Simulation summary

Formula; Symmetry; Functional; Pd 4d PDOS per atom integrated over occupied states; Occupied Pd 4d band center relative to the Fermi level [eV]; Al 3p PDOS per atom integrated over occupied states; Occupied Al 3p band center relative to the Fermi level [eV]; Si 3p PDOS per atom integrated over occupied states; Occupied Si 3p band center relative to the Fermi level [eV]
SrPdAlSi2; I-4m2; DFT (r2SCAN); 9.4; -3.76; 2.2; -4.43; 3.2; -3.41